DFT results

We ran r2SCAN on La3YO6 (R-3) and found that its ab-plane effective electron mass is 0.66 m0 and its electron effective mass along the c axis is 0.57 m0.
When BaAl2Ti2O8 (P-3) is calculated with r2SCAN, the electron band mass is 10.00 m0.
When hexagonal intermetallic Sc3Zr2Bi3 (#193) is calculated with r2SCAN+rVV10, the compression modulus is 86 GPa.
We ran r2SCAN shifted to the HSE06 gap on orthorhombic Y4CrOS6 (#31) and found that its real part of the refractive index for E ∥ a at 589 nm is 2.59, its refractive index along the b axis at 589 nm is 2.61 and its refractive index along the c axis at 589 nm is 2.69.
When a (001)-oriented monoclinic barium copper fluoride BaCu2F8 surface (#5) (top layer F, then F) is calculated with r2SCAN, the F surface-atom displacement along the outward normal, referenced to the slab center is -0.29 angstrom.
When monoclinic Ba2SnSe2S2 (#11) is calculated with r2SCAN+rVV10, the square root of the a-axis mean-square displacement of Ba at 298 K is 0.121 angstrom, the b-axis RMS displacement of Ba at 298 K is 0.137 angstrom, the rms thermal displacement of Ba atoms parallel to c at 298 K is 0.104 angstrom, the square root of the a-axis mean-square displacement of Sn at 298 K is 0.103 angstrom, the b-axis RMS displacement of Sn at 298 K is 0.110 angstrom and the rms thermal displacement of Sn atoms parallel to c at 298 K is 0.107 angstrom.
When tetragonal ZnBeGe2N4 (#82) is calculated with r2SCAN (remark: signs depend on the cell's orientation), the second-harmonic generation coefficient d14 is -4.64 pm/V and the second-harmonic generation coefficient d31 is 0.30 pm/V.
We ran HISS on orthorhombic intermetallic ZrPtNi2Pd2 (#44) and found that its compression modulus is 209 GPa.